DFT results

[GGA-PBEsol] TaNbN [P4/nmm] (remark: without LO-TO splitting): highest optical phonon frequency at Γ = 588 cm^-1